Simulation summary

| Crystal | Space group | Theory | Result |
|---|---|---|---|
| tetragonal Pd$_4$Cr | I4/m | DFT-r2SCAN | elastic tensor component C$_{16}$ -20.2 GPa |
| triclinic Mo$_2$ULi$_2$O$_{10}$ | P$\bar{1}$ | DFT-r2SCAN | elastic tensor component C$_{11}$ 38.3 GPa; elastic tensor component C$_{12}$ 8.6 GPa; elastic tensor component C$_{13}$ 21.1 GPa; elastic tensor component C$_{22}$ 44.3 GPa; elastic tensor component C$_{23}$ 19.2 GPa; elastic tensor component C$_{33}$ 56.2 GPa |
| monoclinic RuCo$_2$Y$_2$ | C2/c | DFT-r2SCAN | elastic tensor component C$_{11}$ 134 GPa; elastic tensor component C$_{12}$ 77.3 GPa; elastic tensor component C$_{13}$ 94.6 GPa; elastic tensor component C$_{22}$ 130 GPa; elastic tensor component C$_{23}$ 70.9 GPa; elastic tensor component C$_{33}$ 157 GPa |
| BaIn2As2 | P2/m | r2SCAN+rVV10 | elastic tensor component C$_{46}$ 4.4 GPa |
| monoclinic lithium azide | C2/m | DFT-r2SCAN | elastic tensor component C$_{44}$ 3.3 GPa; elastic tensor component C$_{55}$ 24.7 GPa; elastic tensor component C$_{66}$ 21.7 GPa; elastic tensor component C$_{15}$ 10.3 GPa; elastic tensor component C$_{25}$ 2.6 GPa; elastic tensor component C$_{35}$ 29.0 GPa |
| cubic AgPtMg$_2$ | Fm$\bar{3}$m | DFT-r2SCAN | elastic tensor component C$_{11}$ 121 GPa; elastic tensor component C$_{12}$ 90.4 GPa; elastic tensor component C$_{44}$ 64.7 GPa |
| monoclinic Rh$_4$Ni$_3$Cr$_2$ | C2/m | DFT-r2SCAN | elastic tensor component C$_{11}$ 343 GPa; elastic tensor component C$_{12}$ 156 GPa; elastic tensor component C$_{13}$ 104 GPa; elastic tensor component C$_{22}$ 300 GPa; elastic tensor component C$_{23}$ 144 GPa; elastic tensor component C$_{33}$ 345 GPa |
| C10H11ClO2 | P-1 | r2SCAN+rVV10 | elastic tensor component C$_{11}$ 15.1 GPa; elastic tensor component C$_{12}$ 9.7 GPa; elastic tensor component C$_{13}$ 5.1 GPa; elastic tensor component C$_{22}$ 21.0 GPa; elastic tensor component C$_{23}$ 7.1 GPa; elastic tensor component C$_{33}$ 45.6 GPa |
| orthorhombic TiTe$_5$ | Cmcm | r2SCAN+rVV10 | elastic tensor component C$_{44}$ 1.4 GPa; elastic tensor component C$_{55}$ 37.6 GPa; elastic tensor component C$_{66}$ 6.5 GPa |
| YCuGe | P63/mmc | DFT-r2SCAN | elastic tensor component C$_{11}$ 210 GPa; elastic tensor component C$_{12}$ 60.0 GPa; elastic tensor component C$_{13}$ 62.0 GPa; elastic tensor component C$_{33}$ 115 GPa; elastic tensor component C$_{44}$ 58.6 GPa |
| monoclinic C$_{12}$H$_{24}$AgI$_3$S$_6$ | C2/m | r2SCAN+rVV10 | elastic tensor component C$_{11}$ 32.7 GPa; elastic tensor component C$_{12}$ 7.3 GPa; elastic tensor component C$_{13}$ 5.1 GPa; elastic tensor component C$_{22}$ 16.5 GPa; elastic tensor component C$_{23}$ 7.9 GPa; elastic tensor component C$_{33}$ 21.9 GPa |
| LiRuIn2 | Fm-3m | DFT-r2SCAN | elastic tensor component C$_{11}$ 135 GPa; elastic tensor component C$_{12}$ 93.2 GPa; elastic tensor component C$_{44}$ 76.5 GPa |
| NdCl3·6H2O | P2/c | r2SCAN+rVV10 | elastic tensor component C$_{46}$ 0.7 GPa |
| tetragonal Ca$_4$Sr$_8$Ba | I4/m | DFT-r2SCAN | elastic tensor component C$_{16}$ -4.1 GPa |
| Ca3Au8Al3 | C2/m | DFT-r2SCAN | elastic tensor component C$_{44}$ 38.9 GPa; elastic tensor component C$_{55}$ 23.5 GPa; elastic tensor component C$_{66}$ 26.5 GPa; elastic tensor component C$_{15}$ -15.0 GPa; elastic tensor component C$_{25}$ 2.8 GPa; elastic tensor component C$_{35}$ -9.7 GPa |
| InO$_{6}$RhSr$_{2}$ | P2$_{1}$/c, monoclinic | DFT-r2SCAN | elastic tensor component C$_{46}$ 1.8 GPa |
| tetragonal Co$_7$Fe | P4/mmm | DFT-r2SCAN | elastic tensor component C$_{11}$ 253 GPa; elastic tensor component C$_{12}$ 189 GPa; elastic tensor component C$_{13}$ 178 GPa; elastic tensor component C$_{33}$ 250 GPa; elastic tensor component C$_{44}$ 139 GPa; elastic tensor component C$_{66}$ 149 GPa |
| monoclinic C$_8$H$_4$O$_4$Zn | P2$_1$/c | r2SCAN+rVV10 | elastic tensor component C$_{11}$ 33.6 GPa; elastic tensor component C$_{12}$ 15.1 GPa; elastic tensor component C$_{13}$ 18.2 GPa; elastic tensor component C$_{22}$ 24.8 GPa; elastic tensor component C$_{23}$ 11.5 GPa; elastic tensor component C$_{33}$ 28.6 GPa |
| monoclinic Zn$_2$Pt$_2$Zr | P2$_1$/m | DFT-r2SCAN | elastic tensor component C$_{11}$ 254 GPa; elastic tensor component C$_{12}$ 137 GPa; elastic tensor component C$_{13}$ 136 GPa; elastic tensor component C$_{22}$ 248 GPa; elastic tensor component C$_{23}$ 111 GPa; elastic tensor component C$_{33}$ 263 GPa |
| orthorhombic WNbB$_2$ | Pmc2$_1$ | DFT-r2SCAN | elastic tensor component C$_{44}$ 170 GPa; elastic tensor component C$_{55}$ 267 GPa; elastic tensor component C$_{66}$ 211 GPa |
| orthorhombic CuLaCaSe$_2$S | Cmcm | DFT-r2SCAN | elastic tensor component C$_{11}$ 116 GPa; elastic tensor component C$_{12}$ 34.3 GPa; elastic tensor component C$_{13}$ 25.9 GPa; elastic tensor component C$_{22}$ 76.8 GPa; elastic tensor component C$_{23}$ 38.2 GPa; elastic tensor component C$_{33}$ 90.7 GPa |
| monoclinic RhHo$_2$Ge$_2$ | C2/m | DFT-r2SCAN | elastic tensor component C$_{11}$ 182 GPa; elastic tensor component C$_{12}$ 74.4 GPa; elastic tensor component C$_{13}$ 62.8 GPa; elastic tensor component C$_{22}$ 186 GPa; elastic tensor component C$_{23}$ 73.6 GPa; elastic tensor component C$_{33}$ 169 GPa |
| Rb2NaPuBr6 | P21/c | r2SCAN+rVV10 | elastic tensor component C$_{46}$ -0.1 GPa |
| monoclinic RhScLa$_2$O$_6$ | P2$_1$/c | DFT-r2SCAN | elastic tensor component C$_{46}$ -2.1 GPa |
| CaAg4 | I4/m | DFT-r2SCAN | elastic tensor component C$_{11}$ 101 GPa; elastic tensor component C$_{12}$ 58.3 GPa; elastic tensor component C$_{13}$ 55.2 GPa; elastic tensor component C$_{33}$ 62.5 GPa; elastic tensor component C$_{44}$ 24.2 GPa; elastic tensor component C$_{66}$ 27.2 GPa |
| monoclinic CoY$_5$ | C2/m | DFT-r2SCAN | elastic tensor component C$_{46}$ -2.5 GPa |
| tetragonal Ru$_5$WSc$_4$ | P4/mmm | DFT-r2SCAN | elastic tensor component C$_{11}$ 307 GPa; elastic tensor component C$_{12}$ 113 GPa; elastic tensor component C$_{13}$ 102 GPa; elastic tensor component C$_{33}$ 292 GPa; elastic tensor component C$_{44}$ 67.0 GPa; elastic tensor component C$_{66}$ 64.2 GPa |
| monoclinic GaAgCu | C2/m | DFT-r2SCAN | elastic tensor component C$_{46}$ -11.0 GPa |
| monoclinic NbMnS$_5$ | P2$_1$/m | r2SCAN+rVV10 | elastic tensor component C$_{11}$ 51.8 GPa; elastic tensor component C$_{12}$ 21.2 GPa; elastic tensor component C$_{13}$ 13.3 GPa; elastic tensor component C$_{22}$ 153 GPa; elastic tensor component C$_{23}$ 8.5 GPa; elastic tensor component C$_{33}$ 68.3 GPa |
| ZrAg2 | Cmcm | DFT-r2SCAN | elastic tensor component C$_{44}$ 12.5 GPa; elastic tensor component C$_{55}$ 47.9 GPa; elastic tensor component C$_{66}$ 51.2 GPa |
| orthorhombic Mg$_4$Ca | Immm | DFT-r2SCAN | elastic tensor component C$_{44}$ 25.1 GPa; elastic tensor component C$_{55}$ 18.6 GPa; elastic tensor component C$_{66}$ 17.3 GPa |
| CsRb2PaO4 | C2/m | DFT-r2SCAN | elastic tensor component C$_{46}$ -0.4 GPa |